Calculated properties

Task: estimate the r2SCAN, harmonic result for tetragonal Ta$_{4}$N$_{5}$ (space group No. 87).
Answer: ratio of the lowest phonon gap's upper edge to its lower (1 if there is no gap) by r2SCAN 1.6, zero-point energy by r2SCAN 69.0 meV per atom and vibrational entropy at 298 K by r2SCAN 181.8 J/(mol K)

Q: What does r2SCAN, harmonic, at constant volume give for Be32OSe31 (space group P-43m) (element: O)?
A: The harmonic heat capacity at 298 K by r2SCAN is 1261 J/(mol K).

Task: estimate the r2SCAN+rVV10 result for rhombohedral GaSiSe (space group No. 166).
Answer: isochoric heat capacity (50 K) 18.3 J/(mol K), isochoric heat capacity (100 K) 39.3 J/(mol K), isochoric heat capacity (200 K) 59.1 J/(mol K), isochoric heat capacity (298 K) 66.6 J/(mol K), isochoric heat capacity (600 K) 72.6 J/(mol K) and isochoric heat capacity (1000 K) 74.1 J/(mol K)

Task: estimate the r²SCAN result for cubic BaRuAl$_{3}$ (space group No. 221).
Answer: energy above hull 91 meV/atom, cohesive energy 4.30 eV/atom, states at Fermi level 0.37 per eV per atom, unenhanced Sommerfeld coefficient 4.40 mJ/(mol K²) and density 4.72 g/cm³

Task: estimate the PBEsol+DMFT result for tetragonal YCoAl$_{5}$ (space group No. 123).
Answer: electronic heat capacity coefficient γ 4.746 mJ/(mol K²)

Task: estimate the r²SCAN result for ZrTi2Al (space group P4/mmm).
Answer: energy above hull 36 meV/atom, cohesive energy 4.93 eV/atom, states at Fermi level 0.55 per eV per atom, unenhanced Sommerfeld coefficient 5.20 mJ/(mol K²) and density 4.86 g/cm³

Task: estimate the PBEsol+DMFT result for hexagonal TiCr$_{2}$AlC$_{2}$ (space group No. 194) (at 10 GPa).
Answer: electronic heat capacity coefficient γ 13.902 mJ/(mol K²)

Task: estimate the r²SCAN result for hexagonal Sr$_{2}$Ni$_{12}$P$_{7}$ (space group No. 174).
Answer: energy above hull 94 meV/atom, cohesive energy 4.61 eV/atom, states at Fermi level 0.70 per eV per atom, unenhanced Sommerfeld coefficient 34.6 mJ/(mol K²) and density 6.81 g/cm³

Task: estimate the r²SCAN result for monoclinic Ba$_{4}$PtSn (space group No. 15).
Answer: energy above hull 103 meV/atom, cohesive energy 3.49 eV/atom, states at Fermi level 0.68 per eV per atom, unenhanced Sommerfeld coefficient 9.66 mJ/(mol K²), density 5.53 g/cm³ and formation energy with spin-orbit coupling -0.624 eV/atom

Task: estimate the r²SCAN result for tetragonal Au$_{2}$AgGe (space group No. 123).
Answer: energy above hull 128 meV/atom, cohesive energy 3.32 eV/atom, states at Fermi level 0.29 per eV per atom, unenhanced Sommerfeld coefficient 2.72 mJ/(mol K²), density 13.43 g/cm³ and formation energy with spin-orbit coupling 0.081 eV/atom

Q: What does r2SCAN+rVV10 give for rhombohedral Rb$_{3}$Sc$_{3}$HfSe$_{8}$ (space group No. 166)?
A: The isochoric heat capacity (50 K) is 142 J/(mol K), the isochoric heat capacity (100 K) is 268 J/(mol K), the isochoric heat capacity (200 K) is 340 J/(mol K), the isochoric heat capacity (298 K) is 358 J/(mol K), the isochoric heat capacity (600 K) is 370 J/(mol K) and the isochoric heat capacity (1000 K) is 372 J/(mol K).

Task: estimate the r2SCAN+rVV10 result for orthorhombic AuGa$_{4}$Se$_{7}$ (space group No. 31).
Answer: energy above hull 126 meV/atom, cohesive energy 3.37 eV/atom, states at Fermi level 0.37 per eV per atom, unenhanced Sommerfeld coefficient 10.4 mJ/(mol K²), density 5.21 g/cm³ and formation energy with spin-orbit coupling -0.464 eV/atom

Q: What does PBEsol+DMFT give for orthorhombic VSi$_{2}$C$_{3}$ (space group No. 36) (Cmc21 order with 33% unlike pairs)?
A: The electronic heat capacity coefficient γ is 7.458 mJ/(mol K²).

Q: What does r²SCAN give for monoclinic Ca$_{2}$GaSnN (space group No. 11)?
A: The energy above hull is 33 meV/atom, the cohesive energy is 3.79 eV/atom, the states at Fermi level is 0.09 per eV per atom, the unenhanced Sommerfeld coefficient is 1.05 mJ/(mol K²), the density is 4.20 g/cm³ and the formation energy with spin-orbit coupling is -0.784 eV/atom.

Task: estimate the r²SCAN result for ZrSn2 (space group P6222).
Answer: energy above hull 7 meV/atom, cohesive energy 4.50 eV/atom, states at Fermi level 0.43 per eV per atom, unenhanced Sommerfeld coefficient 3.03 mJ/(mol K²), density 8.00 g/cm³ and formation energy with spin-orbit coupling -0.427 eV/atom

Task: estimate the r²SCAN result for monoclinic BaFeN$_{2}$ (space group No. 15).
Answer: cohesive energy 4.61 eV/atom, states at Fermi level 0.24 per eV per atom, unenhanced Sommerfeld coefficient 2.28 mJ/(mol K²) and density 5.62 g/cm³